DFT results

zinc-blende ZnSe (space group F-43m) by DFT-r2SCAN => unit cell volume (8 atoms) 181.7 Å³
NiPt (space group Cmcm, #63) by DFT-r2SCAN => cell volume (8 atoms) 106.4 Å³
PdAu4 (space group Immm) by r2SCAN+rVV10 => unit-cell volume 166.8 Å³, number of atoms in the cell 10
Cs2Sn2Te3 (space group I213) by DFT-r2SCAN => unit cell volume (Z = 4) 1590 Å³
CuGaSc2 (space group P4/mmm, #123) by SG4 => cell volume V 70.36 Å³, number of formula units Z 1
CdGeO3 ilmenite (space group R-3) by AM05 => unit cell volume (hexagonal axes) 346.2 Å³, number of formula units Z 6
Ba2SrB2O6 (space group C2/m) by SevenNet-0 (machine-learned potential) => unit cell volume 335.2 Å³, number of atoms in the cell 22
C4DyGd (space group Cmmm, #65) by DFT-PBEsol => volume of the unit cell 163.8 Å³, number of formula units Z 2